DFT results

When Au2SiSe3 (Cc, no. 9) is calculated with PET-OMat-S+D3(BJ) (machine-learned potential), the unit-cell volume is 552.9 Å³ and the number of atoms in the cell is 24. When Ba3ZnTa2O9 (P-3m1, no. 164) is calculated with HSEsol, the unit-cell volume is 200.2 Å³ and the number of formula units Z is 1. When Ta2Ti3N5 (P-6m2, no. 187) is calculated with r2SCAN+D3(BJ)-ATM, the cell volume V is 101.5 Å³ and the number of atoms in the cell is 10. We ran PBE+D3(BJ) on MgSiN2 (P-6m2, no. 187) and found that its conventional cell volume is 38.98 Å³, its number of atoms in the cell is 4 and its volume per atom is 9.746 Å³. We ran HISS on NiAuCu2 (R3m, no. 160) (remark: doubtful) and found that its conventional cell volume (hexagonal axes) is 164.6 Å³ and its number of formula units Z is 3. When RhTaO4 (I41md, no. 109) is calculated with SevenNet-l3i5+D3(BJ) (machine-learned potential), the unit cell volume (24 atoms) is 274.1 Å³. We ran DFT-r2SCAN on SrNiAl3 (I4mm, no. 107) and found that its cell volume is 197.1 Å³, its number of atoms in the cell is 10 and its volume per atom is 19.71 Å³. When Cu7Ag (P4/mmm, no. 123) is calculated with DFT-r2SCAN, the cell volume V (Z = 1) is 97.68 Å³. When Sc4ZrNb5InC8 (P2/m) is calculated with DFT-r2SCAN, the unit cell volume (Z = 1) is 272.3 Å³ and the volume per atom is 14.33 Å³. When Sc2TaNbO8 (P2) is calculated with MACE-MPA-0 (machine-learned potential), the unit cell volume is 144.5 Å³ and the number of atoms in the cell is 12. We ran DFT-PBEsol on GaAlAs2 (Pmn21) and found that its conventional cell volume is 183.9 Å³, its number of atoms in the cell is 8 and its volume per atom is 22.99 Å³. We ran r2SCAN+rVV10 on La3MgCl3 (Pm-3m, no. 221) and found that its unit cell volume (Z = 1) is 219.5 Å³ and its volume per atom is 31.36 Å³. We ran PET-OMat-S (machine-learned potential) on Ni4SiGe3 (Pm) and found that its unit-cell volume is 106.1 Å³ and its number of formula units Z is 1. When WFe2Ni (P4/mmm, no. 123) is calculated with PET-OMat-S (machine-learned potential), the unit cell volume (Z = 1) is 47.00 Å³ and the volume per atom is 11.75 Å³. When Ni2CuIn2 (P3m1) is calculated with DFT-r2SCAN, the unit-cell volume is 79.08 Å³ and the number of formula units Z is 1. When CsLaMoO5 (P4/nmm, no. 129) is calculated with DFT-PBEsol, the cell volume V is 297.3 Å³ and the number of formula units Z is 2. When TmAu2 (I4/mmm) is calculated with rVV10, the volume of the unit cell is 126.3 Å³ and the number of formula units Z is 2. When MgPtAu6 (I4/mmm) is calculated with DFT-PBEsol, the volume of the conventional unit cell is 265.9 Å³ and the number of atoms in the cell is 16. We ran DFT-PBEsol on Mg2SiO4 (P-3m1, no. 164) and found that its volume of the unit cell (Z = 2) is 146.7 Å³. When Pt2IrCu3 (P4/mmm, no. 123) is calculated with r2SCAN+D3(BJ), the conventional cell volume is 78.57 Å³ and the number of formula units Z is 1. When SrAgSn3 (I4mm, no. 107) is calculated with DFT-r2SCAN, the cell volume is 281.3 Å³, the number of formula units Z is 2 and the volume per atom is 28.13 Å³. When Cu2SiTe4 (I-42m, no. 121) is calculated with SOGGA, the volume of the conventional unit cell is 360.1 Å³, the number of atoms in the cell is 14 and the volume per atom is 25.72 Å³. When BaPdPtSn2 (P4/nmm, no. 129) is calculated with DFT-r2SCAN, the unit cell volume (10 atoms) is 243.1 Å³. When Ni7Ge4 (Imm2, no. 44) is calculated with DFT-r2SCAN, the cell volume V is 264.7 Å³, the number of formula units Z is 2 and the volume per atom is 12.03 Å³.